Computed values

Crystal & Symmetry & Method & Result \\
\hline
RhGa5 & I4/mcm & r²SCAN, with independent particles & film k at 193 nm 2.45; Re(ñ) of the film at 193 nm 0.96; thickness for OD 3 at 193 nm 46 nm \\
monoclinic Sc5O & C2/c & r²SCAN, with independent particles & film k at 193 nm 1.66; Re(ñ) of the film at 193 nm 1.16 \\
orthorhombic Hf5AuBi2 & Cmcm & r²SCAN, with independent particles & film k at 193 nm 2.49; Re(ñ) of the film at 193 nm 1.85; thickness for OD 3 at 193 nm 43 nm \\
tetragonal ScCu2Si2 & I4/mmm & r²SCAN, with independent particles & film k at 193 nm 2.43; Re(ñ) of the film at 193 nm 1.53 \\